Simulation summary

MACE-MPA-0 (machine-learned potential) run on CrVO2S2 (Cmmm) finished: unit cell volume (Z = 2) = 172.9 Å³, volume per atom = 14.41 Å³
rev-vdW-DF2 run on HfBH (R3̄m, No. 166) finished: unit cell volume (hexagonal axes, 18 atoms) = 166.5 Å³, volume per atom = 9.250 Å³
HSE06 run on Nb₆Ga₂C (P4/mmm, No. 123) finished: unit cell volume (Z = 1) = 144.2 Å³
PBE run on InGaSeTe (C2, No. 5) finished: unit cell volume = 485.3 Å³, number of atoms in the cell = 16
PET-MAD-S 1.6 (machine-learned potential) run on PbCdTe₂ (Fd3̄m, No. 227) finished: unit cell volume (64 atoms) = 2013 Å³
r2SCAN run on U₅Co₆B₂ (P6/mmm, No. 191) finished: unit cell volume (13 atoms) = 177.8 Å³
revPBE run on Mg3CdO4 (Pm-3m) finished: unit cell volume = 90.24 Å³, number of formula units Z = 1
r2SCAN run on EuMg₂Ge₂ (I4/mmm, No. 139) finished: unit cell volume = 222.6 Å³, number of atoms in the cell = 10
r2SCAN run on CuAl2-type Mo₂B finished: unit cell volume (Z = 4) = 145.8 Å³
r2SCAN run on V6GeSn5 (P3m1) (remark: doubtful) finished: unit cell volume (Z = 1) = 295.0 Å³
r2SCAN run on TiWO5 (I4mm) finished: unit cell volume = 243.9 Å³, number of atoms in the cell = 14
r2SCAN+SOC run on LaZr₈ (I4/mmm, No. 139) finished: unit cell volume (Z = 2) = 437.9 Å³